crystal  space group  method  conventional cell volume [Å³]  number of formula units Z
Hf3ZrZn2N2  Cm, no. 8  PBEsol  244.2  2